Computed values

formula & symmetry & system & functional & result \\
\hline
La$_{5}$AuGa$_{4}$Al$_{15}$ & I4mm & - & DFT (r2SCAN) & L* (CIELAB colour) 81; color coordinate a* 2; CIELAB b* (+ yellow, − blue) 1; metric chroma C*$_{ab}$ 3 \\
ScAgAu$_{2}$Al$_{2}$ & P-3m1 & - & DFT (r2SCAN) & K$_{0}$ 114 GPa \\
Ni3Cu & C2/m & - & DFT (r2SCAN) & DOS at the Fermi level 0.89 per eV per atom \\
VF$_{5}$ & P2$_{1}$2$_{1}$2$_{1}$ & - & r2SCAN+rVV10 & electron effective mass along a 6.5 m_0; m$_{e}$* along c 36 m_0 \\
ZnSc4N2S & P-6m2 & - & DFT (r2SCAN) & number of electrons in occupied 3d states per Zn atom 10; DOS-weighted average of E − E$_{F}$ over occupied Zn 3d states -7.05 eV; number of electrons in occupied 3d states per Sc atom 1.7; DOS-weighted average of E − E$_{F}$ over occupied Sc 3d states -2.82 eV; number of electrons in occupied 2p states per N atom 4.3; DOS-weighted average of E − E$_{F}$ over occupied N 2p states -4.16 eV \\
MoBrCl$_{3}$ & C2/m & - & r2SCAN+D4 & K$_{0}$ 19 GPa \\
Ta$_{5}$TiGa$_{2}$C$_{2}$ & Amm2 & - & DFT (r2SCAN) & cell volume per atom 14.5 Å³ per atom \\
CaBiO$_{3}$ & Pnma & - & DFT (r2SCAN) & plasma frequency 1.74 eV; square root of the mean-square Fermi velocity 3.05 ×10⁵ m/s; figure of merit ρ$_{0λ}$ 53.4 ×10⁻¹⁶ Ω m²; ħω_p,min 0.53 eV; maximum Drude plasma frequency 2.89 eV; electrical resistivity times electron mean free path (ρ·λ) for transport along the best axis 19.7 ×10⁻¹⁶ Ω m² \\
Ba2CuO2Br & R-3m & at 300 K & r2SCAN+rVV10 & frequency ω at which the normalized cumulative κ$_{L}$ reaches 50% 50 cm^-1; frequency ω at which the normalized cumulative κ$_{L}$ reaches 90% 89 cm^-1 \\
Zr2V4Zn3C3 & C2/c & - & DFT (r2SCAN) & magnetic moment at the Zr site 0.08 Bohr magnetons \\
AgIn$_{2}$AsS$_{2}$ & I-4m2 & - & HSE06 + spin-orbit coupling & thermopower S (undoped, a direction, 600 K) -431 μV K⁻¹; thermopower S (undoped, a direction, 900 K) -284 μV K⁻¹; intrinsic Seebeck coefficient along the c axis at 600 K -482 μV K⁻¹; intrinsic Seebeck coefficient along the c axis at 900 K -332 μV K⁻¹ \\
Cu$_{6}$NbVTe$_{8}$ & P-42m & fluorine on the tellurium site, Wyckoff position 4n (0.25, 0.25, 0.37), chemical-potential limit that minimizes the defect formation energy & r2SCAN+rVV10 with HSE06 band edges & defect formation energy ΔH$_{D}$,q (q = +1, E$_{F}$ = E$_{V}$) 1.87 eV; defect formation energy ΔH$_{D}$,q (q = 0, E$_{F}$ = E$_{V}$) 2.27 eV \\
K$_{4}$Cu$_{2}$O$_{3}$ & C2/c & - & r2SCAN+U & ρ 3.00 g/cm^3; E$_{compound}$ − E$_{competing}$ phases 70 meV atom⁻¹ \\
Ru$_{2}$HfGa & P4/mmm & - & DFT (r2SCAN) & absolute value of the nuclear quadrupole coupling constant of hafnium 184 MHz; highest pure quadrupole resonance frequency of hafnium 39.5 MHz; V$_{zz}$(Ga) 3.20 ×10²¹ V/m²; Ga quadrupolar asymmetry parameter η$_{Q}$ 0.00; absolute value of the nuclear quadrupole coupling constant of gallium 13.2 MHz; highest pure quadrupole resonance frequency of gallium 6.62 MHz \\
ordered CaTe$_{0.2}$Se$_{0.8}$ & I4/m & T/K = 300 & r2SCAN+rVV10 & frequency ω at which the normalized cumulative κ$_{L}$ reaches 50% 59 cm^-1; frequency ω at which the normalized cumulative κ$_{L}$ reaches 90% 120 cm^-1 \\
BaH$_{2}$SiP$_{4}$O$_{14}$ & P-1 & - & DFT (r2SCAN) & phonon free energy at 50 K 117 meV atom⁻¹; phonon free energy at 100 K 116 meV atom⁻¹; phonon free energy at 200 K 109 meV atom⁻¹; phonon free energy at 298 K 97 meV atom⁻¹; phonon free energy at 600 K 33 meV atom⁻¹; phonon free energy at 1000 K -101 meV atom⁻¹ \\